Simulation summary

(001) GeAsTe$_{2}$ surface (Pmmm, no. 47), top layer a half-occupied layer of GeTe, then AsTe / r²SCAN+rVV10 / E$_{vac}$ − E$_{F}$ 4.58 eV
(100) PdIrGe$_{2}$ surface (Pmn2$_{1}$, no. 31), 10.9 Å film / HSE06 hybrid DFT / E$_{vac}$ − E$_{F}$ 4.64 eV
(11$\bar{2}$0) MnAgSe$_{2}$ surface (P$\bar{3}$m1, no. 164), 7.5 Å film / r2SCAN meta-GGA / E$_{vac}$ − E$_{F}$ 5.35 eV
(001) Co$_{2}$CaGeSi surface (I4mm, no. 107), top layer a half-occupied layer of Ca, then Ge / r2SCAN meta-GGA / E$_{vac}$ − E$_{F}$ 2.06 eV
(110) G-phase Co$_{16}$Nb$_{6}$Si$_{7}$ surface, top layer Nb$_{2}$Co$_{8}$Si$_{3}$, then 2 Co / r2SCAN meta-GGA / E$_{vac}$ − E$_{F}$ 4.55 eV
(101) Ta$_{3}$Sc$_{2}$Ge$_{4}$ surface (Pnma, no. 62) / r2SCAN meta-GGA / E$_{vac}$ − E$_{F}$ 3.95 eV
La3Al11 (Immm), (123) surface, ending in 2 Al over Al / r2SCAN meta-GGA / E$_{vac}$ − E$_{F}$ 3.83 eV
(110) double perovskite OsYBa$_{2}$O$_{6}$ surface, 11.8 Å film / DFT (PBEsol) (remark: not the ground state; doubtful) / E$_{vac}$ − E$_{F}$ 3.20 eV
(100) GaRhLa surface (P4/nmm, no. 129), 6.4 Å film / DFT (PBEsol) / E$_{vac}$ − E$_{F}$ 3.17 eV
UFe3B2 (P6/mmm), (10-10) surface, ending in B over 2 Fe / r2SCAN meta-GGA / E$_{vac}$ − E$_{F}$ 5.00 eV
Ca3Ga4 (Immm), (001) surface, ending in Ca over Ga / r2SCAN meta-GGA / E$_{vac}$ − E$_{F}$ 2.76 eV
(010) Zr$_{5}$CN$_{4}$ surface (Immm, no. 71), 6.9 Å film / HSE06 hybrid DFT / E$_{vac}$ − E$_{F}$ 2.32 eV
Zr3TiO (Pm-3m), (111) surface, ending in Zr3Ti over O / r2SCAN meta-GGA / E$_{vac}$ − E$_{F}$ 4.42 eV
(112) Au$_{2}$AgCa$_{2}$ surface (Immm, no. 71) / r2SCAN meta-GGA / E$_{vac}$ − E$_{F}$ 3.21 eV
(001) Al$_{2}$PtIrLa surface (P4/nmm, no. 129), top layer La, then Al / r2SCAN meta-GGA / E$_{vac}$ − E$_{F}$ 2.38 eV
Rh$_{8}$Ru, (100)-cut slab, about 8 Å thick ({110} on the underlying cubic axes), with Co for the outermost Rh / r2SCAN meta-GGA / E$_{vac}$ − E$_{F}$ 4.54 eV
(100) FeYGe surface (I4/mmm, no. 139), 8.0 Å film / DFT-LDA / E$_{vac}$ − E$_{F}$ 3.85 eV
MgTiCo4 (F-43m), (111) surface, ending in half a plane of Mg over 3 Co / r2SCAN meta-GGA / E$_{vac}$ − E$_{F}$ 3.72 eV
Sc6SiS5 (C2/m), (010) surface, ending in Sc2S2 over Sc2SiS / r2SCAN meta-GGA / E$_{vac}$ − E$_{F}$ 2.87 eV
(100) CuPd$_{2}$Zr surface (Pmmn, no. 59), 9.1 Å film / r²SCAN+rVV10 / E$_{vac}$ − E$_{F}$ 4.42 eV
HfNi6Si4 (R-3m), (20-25) surface / r2SCAN meta-GGA / E$_{vac}$ − E$_{F}$ 4.88 eV
(010) InCa$_{2}$N surface (Cmcm, no. 63), top layer Ca, then N / r2SCAN meta-GGA / E$_{vac}$ − E$_{F}$ 3.04 eV
(100) Heusler InCu$_{2}$Y surface (Fm$\bar{3}$m, no. 225), top layer 2 Cu, then YIn / r2SCAN meta-GGA / E$_{vac}$ − E$_{F}$ 3.98 eV
(02$\bar{2}$1) PtNi surface (R$\bar{3}$m, no. 166) / r2SCAN meta-GGA / E$_{vac}$ − E$_{F}$ 4.96 eV
(100) C15 Zn$_{2}$Hf surface, top layer 2 Zn, then Hf / r2SCAN meta-GGA / E$_{vac}$ − E$_{F}$ 4.34 eV
(011) Al$_{12}$FeMn surface (Amm2, no. 38), top layer Al, then Al, 2 Al, 2 Al, Al and Mn / r2SCAN meta-GGA / E$_{vac}$ − E$_{F}$ 4.21 eV
(101) PtZrLa surface (Pnma, no. 62) / r2SCAN meta-GGA / E$_{vac}$ − E$_{F}$ 2.76 eV
(1$\bar{1}$0) CaAs$_{3}$ surface (P$\bar{1}$, no. 2) / r²SCAN+rVV10 / E$_{vac}$ − E$_{F}$ 4.80 eV
(01$\bar{1}$8) MoHf$_{3}$C$_{4}$ surface (R$\bar{3}$m, no. 166), top layer MoHf3C4, then MoHf3C4 / r2SCAN meta-GGA / E$_{vac}$ − E$_{F}$ 3.64 eV
(001) AlTa$_{3}$C surface (Cmcm, no. 63), top layer TaAl, then Ta / r2SCAN meta-GGA / E$_{vac}$ − E$_{F}$ 4.22 eV
(111) Ga$_{2}$BeHf surface (P4/mmm, no. 123) / DFT (PBEsol) / E$_{vac}$ − E$_{F}$ 4.51 eV
(001) Sc$_{5}$Se$_{6}$ surface (C2/m, no. 12), top layer a half-occupied layer of Sc, then 3 Se / r2SCAN meta-GGA / E$_{vac}$ − E$_{F}$ 2.03 eV